According to r2SCAN + SOC, free holes in HfSc₂MgN₄ in #10 (remark: The undoped crystal's own electrons and holes change the coefficient by 10 μV/K or more up to 10¹⁸ per cm³ at 300 K, up to 10²⁰ at 600 K and up to 10²⁰ at 900 K, and the second set's often at heavier doping and lower temperature too. Those values, of which some even have their sign reversed, hang on the gap, and on giving electrons and holes the same relaxation time. r2SCAN usually makes a gap too narrow. HSE06 gives these bands a gap of 0.72 eV) has a maximum PF/τ at 300 K with a Seebeck coefficient of at least 100 μV/K in magnitude of 8.5 ×10¹⁰ W/(m K² s).

At the r2SCAN level, PtIrGe₂ in #31 shows an average atomic basin volume of iridium from Bader analysis of 18.8 Å³, an average atomic basin volume of platinum from Bader analysis of 18.8 Å³ and an average atomic basin volume of germanium from Bader analysis of 13.1 Å³.